Calculated properties

hybrid DFT (HSE06) predicts that the inner-shell 3d5/2 electrons of Ge atoms in ordered TiGe$_{0.5}$Si$_{0.5}$ (space group P2$_1$/m) has a core-electron binding energy (CEBE) measured from the Fermi level of 28.82 eV.

DFT (r2SCAN) predicts that Ni$_2$PdB (space group Cmcm) has an unscreened intraband plasma energy of 4.59 eV, a minimum unscreened plasma energy over polarizations of 4.36 eV, a position of the lowest plasmon resonance of 21.35 eV, a plasmonic figure of merit −ε′/ε″ at 633 nm of 0.52, a solar absorptance at zero transmittance of 34 % and a VLT (10 nm film) of 27 %.